Ga2AlNP2 [I-4m2] | SCAN0 | theoretical smallest direct gap: 2.408 eV
CuNiF5 [P-1] | r²SCAN+U | bulk over shear modulus: 1.67 | longitudinal sound speed: 4.58 km/s | transverse sound speed: 2.64 km/s | mean sound speed: 2.93 km/s | Debye temperature: 379 K | minimum lattice thermal conductivity: 1.0 W/(m K)
Ba2Cu2RhO6 [C2/m, no. 12] | r²SCAN+U | quadrupole coupling size (Cu): 20.7 MHz | highest NQR line (Cu): 11.6 MHz | field gradient Vzz (Rh): 12.6 ×10²¹ V/m² | field gradient's asymmetry (Rh): 0.44
KNa2RuCl6 [R3, no. 146] | r²SCAN+rVV10 | mean electron effective mass: 47.00 m_e